Computed values

nickel(II) bromide in R-3m, at 300 K by r2SCAN+U+rVV10 => κ_L along a 10 W m⁻¹ K⁻¹, lattice thermal conductivity κ_l in the b direction 10 W m⁻¹ K⁻¹, lattice thermal conductivity along [001] 1.1 W m⁻¹ K⁻¹
cesium niobate in P4mm by DFT-r2SCAN (remark: doubtful) => CBM effective mass 0.53 m0
TaNb in Cmmm by DFT-r2SCAN => K_0 189 GPa
film of perovskite GdScO3(001) on tetragonal AlInP2(100) [zincblende (110)] by r2SCAN+rVV10 with HSE06 band edges (remark: 4f levels left out) => VBM of GdScO3 relative to AlInP2 -2.30 eV, CBM of GdScO3 relative to AlInP2 1.79 eV